| formula | symmetry | method | remark | result |
|---|---|---|---|---|
| La2Pt8NiPd | P63/mmc | r2SCAN | - | unit-cell volume 436.6 Å³; number of atoms in the cell 24 |
| PrHgTl | P63/mmc | r2SCAN | - | unit-cell volume 163.9 Å³; number of formula units Z 2 |
| MnAlSi | I4mm | r2SCAN | - | unit-cell volume (Z = 2) 71.22 Å³ |
| Pb4Mg2Ge2SeS7 | Fmm2 | PBEsol | - | unit-cell volume 1429 Å³; number of atoms in the cell 64 |
| La3Au3Bi4 | I-43d | r2SCAN | - | unit-cell volume 1123 Å³; number of formula units Z 4 |
| BaSrSi | F-43m | LDA | - | unit-cell volume 443.9 Å³; number of atoms in the cell 12 |
| YHfAu4 | P4/mmm | rev-vdW-DF2 | - | unit-cell volume 116.3 Å³; number of atoms in the cell 6 |
| MgLa3Mn | Pm-3m | PBEsol | - | unit-cell volume (Z = 1) 143.7 Å³ |
| Ca2AuSb | I4/mmm | PET-OMAD-S (machine-learned potential) | - | unit-cell volume (8 atoms) 201.4 Å³ |
| GeC2N4 | Pn-3m | PBEsol | - | unit-cell volume 325.2 Å³; number of atoms in the cell 14; volume per atom 23.23 Å³ |
| wurtzite-derived Zn2PN3 | - | revPBE+D3 | - | unit-cell volume 249.8 Å³; number of atoms in the cell 24 |
| CsNa2Pb2Cl7 | I4/mmm | r2SCAN | - | unit-cell volume (Z = 6) 2228 Å³; volume per atom 30.94 Å³ |
| IrTe2 (iridium ditelluride) | C2/m | r2SCAN | - | unit-cell volume (18 atoms) 436.7 Å³; volume per atom 24.26 Å³ |
| Ti3MoB4 | Amm2 | r2SCAN | - | unit-cell volume 166.1 Å³; number of atoms in the cell 16 |
| BaCo2O3 | P2/m | PBEsol | doubtful: it relaxed to a cell whose proportions differ from the given one's by over 8% | unit-cell volume (6 atoms) 85.60 Å³ |
| strontianite (strontium carbonate) | - | CHGNet 0.3.0 (machine-learned potential) | - | unit-cell volume 270.9 Å³; number of atoms in the cell 20 |
| AuAg4Al | Cmmm | PBEsol | - | unit-cell volume 196.7 Å³; number of formula units Z 2 |
| TaO2I | Cmcm | r2SCAN | - | unit-cell volume 315.5 Å³; number of atoms in the cell 16 |
| FeCoZn | P63/mmc | PET-OMat-S (machine-learned potential) | - | unit-cell volume 72.42 Å³; number of formula units Z 2 |
| Ge2SnSe2Te | Imm2 | rev-vdW-DF2 | - | unit-cell volume (12 atoms) 326.6 Å³ |
| Sn3SSeTe | Imm2 | PBEsol | - | unit-cell volume (Z = 2) 323.7 Å³ |
| MnNi3S4 | P-43m | PBEsol | - | unit-cell volume 130.0 Å³; number of formula units Z 1; volume per atom 16.25 Å³ |
| Mg5Ir6Al | Immm | r2SCAN+rVV10 | - | unit-cell volume (Z = 2) 344.4 Å³ |
| BaCuFeF7 | C2 | r2SCAN+U | - | unit-cell volume (Z = 4) 524.8 Å³; volume per atom 13.12 Å³ |